## orthorhombic TiSi in No. 65
PBE results
conventional cell volume: 58.64 Å³
number of atoms in the cell: 4
volume per atom: 14.66 Å³